Task: estimate the DFT (r2SCAN) result for Na2CuGaF7 (C2/c).
Answer: net magnetic moment per formula unit 0.00 μB

Task: estimate the hybrid DFT (HSE06) result for Co₂NiAl₃ (Cmmm) (remark: another spin order may be lower).
Answer: net moment 1.65 μB/formula unit

Task: estimate the DFT (PBE) result for V3Fe2Cd6Al2 (I-43m) (remark: another spin order may be lower).
Answer: magnetic moment per formula unit 5.82 μB

Task: estimate the DFT (LDA) result for RuAu₅ (Cmmm).
Answer: magnetic moment 0.00 μB per formula unit

Task: estimate the DFT (r2SCAN) result for Rb₂CrV₄O₁₃ (C2) (remark: another spin order may be lower).
Answer: magnetic moment 2.0 μB per formula unit

Q: What does DFT (r2SCAN) give for RbAuO₂ (Cmcm)?
A: The magnetic moment per formula unit is 0.00 μB.

Task: estimate the DFT (r2SCAN) result for Li₃Zn (P-4m2).
Answer: magnetic moment per formula unit 0.00 μB

Task: estimate the vdW-DF3-opt2 result for 1T-TiSeS (P3m1).
Answer: total magnetic moment 0.00 μB per formula unit

Q: What does r²SCAN+rVV10 give for Ba₂TbO₃I (P4/nmm) (remark: 4f moments left out)?
A: The magnetic moment is 0.00 μB/formula unit.

Task: estimate the r²SCAN+rVV10 result for LiZnSn (F-43m).
Answer: net magnetic moment 0.00 μB per formula unit

Q: What does DFT (PBEsol) give for isoferroplatinum (FePt₃)?
A: The net moment is 0.00 μB per formula unit.

Task: estimate the DFT (r2SCAN) result for Ba₃Hg₂Cd₆Zn₄ (I4/mmm).
Answer: total magnetic moment per formula unit 0.00 μB

Task: estimate the DFT (r2SCAN) result for KPd₃BiS₂ (R-3m).
Answer: magnetic moment per formula unit 0.00 μB

Q: What does DFT (r2SCAN) give for antiperovskite Mn₃SnN (Pm-3m) (remark: the magnetic order is undecided)?
A: The net magnetic moment is 0.00 μB/formula unit.

Task: estimate the r²SCAN+rVV10 result for CaB₂Se₄ (Cccm).
Answer: magnetic moment 0.00 μB/formula unit

Task: estimate the DFT (r2SCAN) result for CsAgTe (P4/nmm).
Answer: net magnetic moment per formula unit 0.00 μB

Task: estimate the DFT (r2SCAN) result for Li4TaB4 (P-3m1).
Answer: net moment 0.00 μB/formula unit

Task: estimate the r²SCAN+rVV10 result for Pd₃Sc₂Te₃ (Imm2).
Answer: total spin moment 0.00 μB/formula unit

Q: What does r²SCAN+U give for Cu₃HfTa₃O₁₁ (R-3c)?
A: The net magnetic moment per formula unit is 0.00 μB.

Q: What does HSEsol give for Zn₂Si₂As₃P (C2)?
A: The magnetic moment per formula unit is 0.00 μB.

Q: What does hybrid DFT (HSE06) give for MnPd₄Pt (C2/m) (remark: another spin order may be lower)?
A: The magnetic moment per formula unit is 0.78 μB.

Q: What does DFT (r2SCAN) give for Cs₂KMnF₆ (I4/mmm) (remark: the magnetic order is undecided)?
A: The net moment is 4.0 μB per formula unit.

Q: What does DFT (r2SCAN) give for CrAu₆In (P4/mmm)?
A: The total magnetic moment is 0.00 μB per formula unit.

Task: estimate the DFT (r2SCAN) result for Sc2Ni6Ge (C2/m).
Answer: total spin moment per formula unit 0.00 μB

Task: estimate the B3LYP result for NaCd₁₁Zn₁₁BO₂₄ (P1).
Answer: net moment per formula unit 0.00 μB

Task: estimate the DFT (PBE) result for HfGa2 (I41/amd).
Answer: net moment 0.00 μB per formula unit

Q: What does PBE+U give for SrCrSiO₅ (C2/c) (remark: another spin order may be lower)?
A: The total magnetic moment per formula unit is 2.0 μB.

Q: What does PBE+U give for KNi₃F₇ (Imma)?
A: The magnetic moment per formula unit is 0.00 μB.

Task: estimate the DFT (r2SCAN) result for Ni₂ZnGa (Fm-3m).
Answer: total magnetic moment per formula unit 0.00 μB

Q: What does r²SCAN+rVV10 give for ZnFeAuSe₃ (P2₁)?
A: The total spin moment is 0.00 μB per formula unit.

Q: What does WC give for CoIr₇ (Fm-3m)?
A: The net moment is 2.40 μB per formula unit.

Task: estimate the r²SCAN+rVV10 result for HfZnAs₂ (I-42d).
Answer: magnetic moment per formula unit 0.00 μB